DFT results

We ran r²SCAN on Ca2Si (P-62m) and found that its total magnetization is 0.00 μB per formula unit. When RhVO4 (I41md) is calculated with r²SCAN, the total magnetization is 0.00 μB per formula unit. When Sr15Cu8MgIr8O48 (P1) is calculated with r²SCAN, the total magnetization is 0.00 μB per formula unit. We ran r2SCAN+U on Zn3Mo2O9 (P21/m) and found that its total magnetization is 0.00 μB per formula unit. When Ba2CrGaO5 (Imma) is calculated with r²SCAN, the total magnetization is 0.00 μB per formula unit. When NaGdCoWO6 (P21) is calculated with r²SCAN, the total magnetization is 0.00 μB per formula unit. When B6C (R-3m) is calculated with r²SCAN, the total magnetization is 0.00 μB per formula unit. We ran HSE06 on Ga3AlN4 (I-42m) and found that its total magnetization is 0.00 μB per formula unit. We ran PBEsol on Co3Ni3GeSi2 (Pm) (remark: another spin order may be lower) and found that its total magnetization is 1.64 μB per formula unit. When Fe2NiP2O8 (P21/c) is calculated with r²SCAN, the total magnetization is 0.00 μB per formula unit. When Sc6Co2Ni3Pt (I4mm) is calculated with HISS (remark: another spin order may be lower), the total magnetization is 2.56 μB per formula unit. When Sr2FeAgO6 (R-3) is calculated with PBEsol (remark: another spin order may be lower), the total magnetization is 3.49 μB per formula unit.